DFT results

According to r2SCAN+rVV10, triclinic CoSc6Br10 (P-1) has an elastic stiffness C45 of 0.7 GPa, an elastic stiffness C46 of -0.9 GPa and an elastic stiffness C56 of -1.0 GPa.